Simulation summary

monoclinic ScAu2FeO4 (C2/m, no. 12) by PBE0 → total magnetic moment 0.00 μB/formula unit